Q: What does r²SCAN give for Cd4MgSeTe4 in No. 44?
A: The volume of the unit cell is 668.7 Å³ and the number of formula units Z is 2.

Task: estimate the HISS result for SnZr in No. 63.
Answer: unit cell volume 180.8 Å³ and number of atoms in the cell 8